Calculated properties

At the DFT (r2SCAN) level, ScZr<sub>2</sub>Ni<sub>9</sub> (space group P4/mmm) (remark: metallic, and in good metals electrons carry most of the heat) shows a B/G of 2.05, a longitudinal sound velocity of 5.96 km s⁻¹, a transverse sound velocity of 3.24 km s⁻¹, a v<sub>m</sub> of 3.61 km s⁻¹, a Debye temperature θ<sub>D</sub> of 462 K and a κ<sub>L</sub>,min of 1.3 W/mK.
According to DFT (r2SCAN), La<sub>2</sub>Mg<sub>17</sub> (space group P6<sub>3</sub>/mmc) (remark: metallic, and in good metals electrons carry most of the heat) has a B/G of 1.31, a longitudinal sound velocity of 5.75 km s⁻¹, a transverse sound velocity of 3.54 km s⁻¹, a v<sub>m</sub> of 3.90 km s⁻¹, a Debye temperature θ<sub>D</sub> of 399 K and a κ<sub>L</sub>,min of 0.84 W/mK.
According to DFT (r2SCAN), CoPt<sub>2</sub>Ge<sub>4</sub> (space group C2/m) (remark: metallic, and in good metals electrons carry most of the heat) has a B/G of 1.86, a longitudinal sound velocity of 4.62 km s⁻¹, a transverse sound velocity of 2.58 km s⁻¹, a v<sub>m</sub> of 2.87 km s⁻¹, a Debye temperature θ<sub>D</sub> of 340 K and a κ<sub>L</sub>,min of 0.86 W/mK.
At the r²SCAN+rVV10 level, Ba<sub>2</sub>ZnP<sub>2</sub> (space group Ibam) shows a B/G of 2.04, a longitudinal sound velocity of 4.04 km s⁻¹, a transverse sound velocity of 2.20 km s⁻¹, a v<sub>m</sub> of 2.45 km s⁻¹, a Debye temperature θ<sub>D</sub> of 240 K and a κ<sub>L</sub>,min of 0.51 W/mK.
At the DFT (r2SCAN) level, Ti<sub>2</sub>IrGa<sub>3</sub> (space group P6<sub>3</sub>/mmc) (remark: metallic, and in good metals electrons carry most of the heat) shows a B/G of 2.21, a longitudinal sound velocity of 5.06 km s⁻¹, a transverse sound velocity of 2.69 km s⁻¹, a v<sub>m</sub> of 3.01 km s⁻¹, a Debye temperature θ<sub>D</sub> of 359 K and a κ<sub>L</sub>,min of 0.94 W/mK.
At the DFT (r2SCAN) level, CaIr<sub>4</sub>Sb<sub>12</sub> (space group Im-3) (remark: metallic, and in good metals electrons carry most of the heat) shows a B/G of 1.79, a longitudinal sound velocity of 4.42 km s⁻¹, a transverse sound velocity of 2.50 km s⁻¹, a v<sub>m</sub> of 2.78 km s⁻¹, a Debye temperature θ<sub>D</sub> of 286 K and a κ<sub>L</sub>,min of 0.62 W/mK.
According to DFT (r2SCAN), La<sub>3</sub>RhPd<sub>2</sub>In<sub>2</sub>Sn (space group Amm2) (remark: metallic, and in good metals electrons carry most of the heat) has a B/G of 3.00, a longitudinal sound velocity of 3.82 km s⁻¹, a transverse sound velocity of 1.84 km s⁻¹, a v<sub>m</sub> of 2.07 km s⁻¹, a Debye temperature θ<sub>D</sub> of 214 K and a κ<sub>L</sub>,min of 0.50 W/mK.
According to DFT (r2SCAN), Ca<sub>3</sub>ScPt<sub>4</sub> (space group P4/mmm) (remark: metallic, and in good metals electrons carry most of the heat) has a B/G of 2.91, a longitudinal sound velocity of 3.62 km s⁻¹, a transverse sound velocity of 1.76 km s⁻¹, a v<sub>m</sub> of 1.98 km s⁻¹, a Debye temperature θ<sub>D</sub> of 217 K and a κ<sub>L</sub>,min of 0.54 W/mK.
At the r²SCAN+rVV10 level, Ba2BiAlSe5 (space group Cmc21) shows a B/G of 2.01, a longitudinal sound velocity of 3.49 km s⁻¹, a transverse sound velocity of 1.91 km s⁻¹, a v<sub>m</sub> of 2.13 km s⁻¹, a Debye temperature θ<sub>D</sub> of 205 K and a κ<sub>L</sub>,min of 0.42 W/mK.
According to r²SCAN+rVV10, C10H8Br2CdN2 (space group Pban) has a B/G of 3.55, a longitudinal sound velocity of 3.42 km s⁻¹, a transverse sound velocity of 1.55 km s⁻¹, a v<sub>m</sub> of 1.75 km s⁻¹, a Debye temperature θ<sub>D</sub> of 225 K and a κ<sub>L</sub>,min of 0.68 W/mK.
At the DFT (r2SCAN) level, MoCoNi<sub>2</sub> (space group I-4m2) (remark: metallic, and in good metals electrons carry most of the heat) shows a B/G of 2.24, a longitudinal sound velocity of 6.20 km s⁻¹, a transverse sound velocity of 3.28 km s⁻¹, a v<sub>m</sub> of 3.67 km s⁻¹, a Debye temperature θ<sub>D</sub> of 482 K and a κ<sub>L</sub>,min of 1.4 W/mK.
At the DFT (r2SCAN) level, La<sub>2</sub>Co<sub>2</sub>Al (space group C2/c) (remark: metallic, and in good metals electrons carry most of the heat) shows a B/G of 3.32, a longitudinal sound velocity of 3.56 km s⁻¹, a transverse sound velocity of 1.65 km s⁻¹, a v<sub>m</sub> of 1.86 km s⁻¹, a Debye temperature θ<sub>D</sub> of 201 K and a κ<sub>L</sub>,min of 0.50 W/mK.
At the r²SCAN+rVV10 level, CrVTe<sub>4</sub> (space group C2/m) (remark: metallic, and in good metals electrons carry most of the heat) shows a B/G of 2.13, a longitudinal sound velocity of 3.11 km s⁻¹, a transverse sound velocity of 1.67 km s⁻¹, a v<sub>m</sub> of 1.87 km s⁻¹, a Debye temperature θ<sub>D</sub> of 188 K and a κ<sub>L</sub>,min of 0.41 W/mK.
According to DFT (r2SCAN), La<sub>2</sub>PtCuGe<sub>4</sub> (space group Amm2) (remark: metallic, and in good metals electrons carry most of the heat) has a B/G of 1.98, a longitudinal sound velocity of 4.41 km s⁻¹, a transverse sound velocity of 2.42 km s⁻¹, a v<sub>m</sub> of 2.70 km s⁻¹, a Debye temperature θ<sub>D</sub> of 293 K and a κ<sub>L</sub>,min of 0.68 W/mK.
At the r²SCAN+rVV10 level, Ca3N (space group P63/mcm) (remark: metallic, and in good metals electrons carry most of the heat) shows a B/G of 1.93, a longitudinal sound velocity of 4.93 km s⁻¹, a transverse sound velocity of 2.73 km s⁻¹, a v<sub>m</sub> of 3.04 km s⁻¹, a Debye temperature θ<sub>D</sub> of 294 K and a κ<sub>L</sub>,min of 0.61 W/mK.
At the DFT (r2SCAN) level, Ni3Rh3Ir2 (space group C2/m) (remark: metallic, and in good metals electrons carry most of the heat) shows a B/G of 2.03, a longitudinal sound velocity of 5.59 km s⁻¹, a transverse sound velocity of 3.04 km s⁻¹, a v<sub>m</sub> of 3.40 km s⁻¹, a Debye temperature θ<sub>D</sub> of 432 K and a κ<sub>L</sub>,min of 1.2 W/mK.
According to DFT (r2SCAN), FeAsO (space group P2<sub>1</sub>/c) (remark: metallic, and in good metals electrons carry most of the heat) has a B/G of 2.31, a longitudinal sound velocity of 5.07 km s⁻¹, a transverse sound velocity of 2.66 km s⁻¹, a v<sub>m</sub> of 2.97 km s⁻¹, a Debye temperature θ<sub>D</sub> of 375 K and a κ<sub>L</sub>,min of 1.0 W/mK.
According to DFT (r2SCAN), MgCrAu6 (space group P4/mmm) (remark: metallic, and in good metals electrons carry most of the heat) has a B/G of 5.00, a longitudinal sound velocity of 3.32 km s⁻¹, a transverse sound velocity of 1.32 km s⁻¹, a v<sub>m</sub> of 1.50 km s⁻¹, a Debye temperature θ<sub>D</sub> of 172 K and a κ<sub>L</sub>,min of 0.50 W/mK.
At the DFT (r2SCAN) level, CeZnPN (space group R-3m) shows a B/G of 1.86, a longitudinal sound velocity of 5.46 km s⁻¹, a transverse sound velocity of 3.06 km s⁻¹, a v<sub>m</sub> of 3.40 km s⁻¹, a Debye temperature θ<sub>D</sub> of 392 K and a κ<sub>L</sub>,min of 0.97 W/mK.
According to DFT (r2SCAN), Ca2Cu3AgGe4 (space group P-4m2) (remark: metallic, and in good metals electrons carry most of the heat) has a B/G of 2.87, a longitudinal sound velocity of 4.45 km s⁻¹, a transverse sound velocity of 2.17 km s⁻¹, a v<sub>m</sub> of 2.44 km s⁻¹, a Debye temperature θ<sub>D</sub> of 277 K and a κ<sub>L</sub>,min of 0.71 W/mK.
At the DFT (r2SCAN) level, Ni<sub>9</sub>GaSb<sub>2</sub> (space group P4/mmm) (remark: metallic, and in good metals electrons carry most of the heat) shows a B/G of 2.21, a longitudinal sound velocity of 5.67 km s⁻¹, a transverse sound velocity of 3.01 km s⁻¹, a v<sub>m</sub> of 3.37 km s⁻¹, a Debye temperature θ<sub>D</sub> of 437 K and a κ<sub>L</sub>,min of 1.2 W/mK.
At the DFT (r2SCAN) level, HfCr2 (space group Fd-3m) (remark: metallic, and in good metals electrons carry most of the heat) shows a B/G of 0.94, a longitudinal sound velocity of 3.93 km s⁻¹, a transverse sound velocity of 2.61 km s⁻¹, a v<sub>m</sub> of 2.85 km s⁻¹, a Debye temperature θ<sub>D</sub> of 339 K and a κ<sub>L</sub>,min of 0.81 W/mK.
At the DFT (r2SCAN) level, Sc<sub>2</sub>RuZn<sub>2</sub> (space group I4/mmm) (remark: metallic, and in good metals electrons carry most of the heat) shows a B/G of 1.92, a longitudinal sound velocity of 5.22 km s⁻¹, a transverse sound velocity of 2.89 km s⁻¹, a v<sub>m</sub> of 3.22 km s⁻¹, a Debye temperature θ<sub>D</sub> of 374 K and a κ<sub>L</sub>,min of 0.93 W/mK.
At the DFT (r2SCAN) level, Co<sub>4</sub>NiAl<sub>5</sub> (space group P4/mmm) (remark: metallic, and in good metals electrons carry most of the heat) shows a B/G of 1.51, a longitudinal sound velocity of 7.37 km s⁻¹, a transverse sound velocity of 4.37 km s⁻¹, a v<sub>m</sub> of 4.84 km s⁻¹, a Debye temperature θ<sub>D</sub> of 639 K and a κ<sub>L</sub>,min of 1.8 W/mK.